Computed values

cubic Ni2MnIn in Fm-3m by DFT-PBEsol => total magnetic moment per formula unit 4.32 μB
orthorhombic NaLa(CO3)2 in Pmc2_1 by DFT-HSE06 => total magnetic moment per formula unit 0.00 μB
monoclinic Co2Ni5Pd2 in C2/m by DFT-r2SCAN => total magnetic moment per formula unit 8.28 μB
MnCr2O8 in Pnnm by r2SCAN+U => total magnetic moment per formula unit 0.00 μB
CdCl2-type CoCl2 by BEEF-vdW => total magnetic moment per formula unit 3.0 μB
Rb2VOF5 in Imm2 by r2SCAN+U => total magnetic moment per formula unit 0.00 μB
triclinic NaYbP2S6 in P-1 by r2SCAN+rVV10 => total magnetic moment per formula unit 0.25 μB
orthorhombic MnS in Cmc2_1 by DFT-r2SCAN => total magnetic moment per formula unit 0.00 μB
ZnCoTe3O8 in C2 by r2SCAN+U => total magnetic moment per formula unit 0.00 μB
cubic LuAuBi in F-43m by r2SCAN+rVV10 => total magnetic moment per formula unit 0.00 μB
Sc3AlB4 in Pmmm by DFT-r2SCAN => total magnetic moment per formula unit 0.00 μB
dugganite-type Pb3Zn3V2TeO14 by r2SCAN+rVV10 => total magnetic moment per formula unit 0.00 μB